DFT results

DFT-r2SCAN predicts that B2 iron rhodium in Pm-3m has a total magnetic moment per formula unit of 4.39 μ_B.

r2SCANh gives β-tantalum oxynitride in P21/c a total magnetic moment per formula unit of 0.00 μ_B.